Computed values

tetragonal Tl4In3AlS8 (P4/nbm)
functional: r²SCAN+rVV10
total magnetic moment: 0.00 μB per formula unit

cubic Sr2LuFeO6 (Fm-3m)
functional: vdW-DF2
remark: not the ground state
total magnetic moment: 3.0 μB per formula unit

hexagonal La3TaSe3S4 (P63)
functional: r2SCAN
total magnetic moment: 0.00 μB per formula unit

tetragonal tin ditelluride (I-42d)
functional: r2SCAN
total magnetic moment: 0.00 μB per formula unit